Computed values

## tetragonal SiS2 (I-42d)
DFT (r2SCAN) results
cell volume: 268.1 Å³
number of atoms in the cell: 12